First-principles data

| Formula | Space group | Case | Method | Remark | Result |
|---|---|---|---|---|---|
| tetragonal Ag3 Au1 | I4/mmm | neutral missing Ag atom (site 1 of 2), 32-atom cell, Au-rich | PET-OMAD-S (machine-learned potential) | - | defect formation energy 0.94 eV |
| α-quartz SiO2 | P3221 | C on O's site next to C on O's site | r²SCAN | the host may rearrange around C_O–C_O(+2) | metastable transition level above valence band (+2/+1) 1.28 eV |
| burpalite (Na<sub>2</sub>CaZrSi<sub>2</sub>O<sub>7</sub>F<sub>2</sub>) | - | N-for-O substitution, site 4e at 0.13 0.65 0.84, in the growth that favours it most | r2SCAN with HSE06 band edges | - | formation energy with Fermi level at valence band top (charge +1) 0.93 eV; formation energy with Fermi level at valence band top (charge 0) 2.27 eV; formation energy with Fermi level at valence band top (charge -1) 4.76 eV |
| Tl2MgPu3O12 | C2/m | - | r²SCAN | - | distance to the next valence band of its spin 0.37 eV |
| orthorhombic Al3 Cu1 Sc2 | Pmm2 | - | r²SCAN | - | permittivity at 633 nm (ε1) -4.1; permittivity at 633 nm (ε2) 15 |
| trigonal Ba1 Co3 Sc1 | P3m1 | - | r²SCAN | - | volume 24.8 Å³ per atom |
| trigonal As2 Cs1 K3 Na2 | P3m1 | - | r2SCAN+rVV10 | - | volume 33.7 Å³ per atom |
| hexagonal As1 Ba1 Ga1 O1 | P6<sub>3</sub>mc | CB electrons | HSE06+SOC | - | highest power factor over relaxation time (300 K) 8.1 ×10¹⁰ W/(m K² s); highest power factor over relaxation time (600 K) 17 ×10¹⁰ W/(m K² s); highest power factor over relaxation time (900 K) 24 ×10¹⁰ W/(m K² s) |
| double perovskite Ba<sub>2</sub>EuSbO<sub>6</sub> | - | - | r²SCAN | - | energy of formation -2.74 eV per atom |
| trigonal Be2 Co3 Si1 | P-3m1 | - | r²SCAN | - | mean interband ε2 from 800 to 2500 nm 17 |
| monoclinic As4 Cr3 V1 | P2/m | - | r²SCAN | - | field gradient Vzz (V) -3.18 ×10²¹ V/m²; field gradient's asymmetry (V) 0.74; quadrupole coupling size (V) 3.99 MHz; highest NQR line (V) 0.805 MHz |
| monoclinic Ag2 Ga2 S3 Te1 | C2 | +3% biaxial strain in the (001) plane, other dimensions held | GGA-PBEsol | - | lowest optical phonon at the zone centre (negative if imaginary) 36.34 cm⁻¹ |
| C2H3AgClN | P21/m | at 3 GPa | r2SCAN+D3(BJ) | - | calculated smallest direct gap 3.271 eV |
| tetragonal Cr1 Fr4 Te4 | I-42m | - | r2SCAN+rVV10 | - | Neel temperature 6.2 K; mean field temperature 15 K; Curie Weiss temperature -19 K; magnon bandwidth 4.4 meV; fastest magnon speed 3.6 km/s |
| orthorhombic Cu1 Lu1 S3 Sr1 | Cmcm | missing Sr atom, in the growth that favours it most | r2SCAN with HSE06 band edges | further charges may be stable | formation energy with Fermi level in mid gap 0.09 eV |
| tetragonal B1 Mg3 N3 | P4/mmm | -0.75% biaxial strain in the (100) plane | HSE06 | without LO-TO splitting | top optical phonon 1809 cm⁻¹ |
| amorphous In61Al39 oxide | - | - | r2SCAN+rVV10 | a learned potential made the glass; this method failed its lab check; its conductivities tend to be low | Allen-Feldman thermal conductivity (600 K) 0.922 W/(m K) |
| tetragonal Bi1 Li1 O4 Pd2 | P4/nmm | CB electrons | HSE06+SOC | - | Seebeck coefficient at 300 K (doping 1e+18 per cm³) -466 μV/K; Seebeck coefficient at 300 K (doping 1e+19 per cm³) -271 μV/K; Seebeck coefficient at 300 K (doping 1e+20 per cm³) -105 μV/K; Seebeck coefficient at 300 K (doping 1e+21 per cm³) -30 μV/K |
| Y2Pt6Al | - | (001) film, about 12 Å thick (on the ordered crystal's own axes) | AM05 | - | work function 4.50 eV |
| glassy Te-Se-Ge (29 at.% Se and 5 at.% Ge, balance Te) | - | - | r2SCAN+rVV10 | a learned potential made the glass; this method failed its lab check; its conductivities tend to be low | Allen-Feldman thermal conductivity (600 K) 0.138 W/(m K) |
| monoclinic Al3 Mg2 Zn2 | C2/m | - | r²SCAN | - | elastic constant (C46) -1.5 GPa |
| AgInTe<sub>2</sub>(001) grown on InSb(100), lattice match 2 | - | - | r2SCAN+rVV10 with dielectric-dependent hybrid r2SCAN band edges | not checked against measurements | valence offset (film less substrate) -0.20 eV; conduction offset (film less substrate) 0.65 eV |
| Ac2ONF | P3m1 | - | r²SCAN | - | hole mass (in the ab plane) 2.6 m_e; hole mass (along c) 3.3 m_e |
| tetragonal Co1 W2 | I4/mcm | - | r²SCAN | - | resistivity times mean free path along worst axis 16.1 ×10⁻¹⁶ Ω m² |
| monoclinic Au1 Sb1 Te1 | C2/c | (010) slab | r2SCAN+rVV10 | - | surface energy 0.41 J/m² |
| orthorhombic C1 Cs2 O3 | Pnma | CB electrons | HSE06+SOC | - | Seebeck coefficient at 300 K (doping 1e+18 per cm³) -419 μV/K; Seebeck coefficient at 300 K (doping 1e+19 per cm³) -228 μV/K; Seebeck coefficient at 300 K (doping 1e+20 per cm³) -77 μV/K |
| tetragonal Al1 Ga5 V4 | P4/m | - | r²SCAN | - | volume 14.4 Å³ per atom |
| rhombohedral B2 Mg1 Mn2 O6 | R3 | - | r2SCAN+U | - | mean Bader basin volume (Mg) 4.8 Å³; mean Bader basin volume (Mn) 10.1 Å³; mean Bader basin volume (B) 1.6 Å³; mean Bader basin volume (O) 13.7 Å³ |
| orthorhombic As4 Te1 Y5 | Immm | - | r2SCAN+rVV10 | - | width of hyperbolic range 0.00 eV; mean interband ε2 from 800 to 2500 nm 1.9 |
| trigonal Fe1 Ni1 Te1 | P-3m1 | - | r2SCAN+rVV10 | - | calculated band gap with spin-orbit coupling 0.00 eV |
| CaPd9Sn2 | P4/mmm | - | r²SCAN | - | absorption of a small sphere in water (400 to 700 nm) 16 μm²/μm³; absorption of a small sphere in water (700 to 1350 nm) 3.4 μm²/μm³ |
| C8H8N2Na2O14U | P-1 | - | r2SCAN+U | - | bulk modulus 28 GPa |